Computed values

HSE06 run on Nb₃Ta₄ (I4/mmm, no. 139) finished: volume of the unit cell (Z = 2) = 252.2 Å³
LDA run on Zn2Ga (P-3m1) finished: unit-cell volume (Z = 1) = 43.91 Å³